Simulation summary

We ran r²SCAN+rVV10 with HSE06 band edges on calcium on the barium site (CaBa) in Ba₂CaAl₂As₄ (#12) (defect formation energy minimized over growth conditions) and found that its formation energy with Fermi level at valence band top (charge 0) is 0.39 eV. We ran r²SCAN with HSE06 band edges on lithium on the calcium site (LiCa) in Li₄Ca(BO₃)₂ (#58) (defect formation energy minimized over growth conditions) (remark: further charges may be stable) and found that its formation energy with Fermi level at valence band top (charge 0) is 1.46 eV and its formation energy with Fermi level at valence band top (charge -1) is 3.32 eV.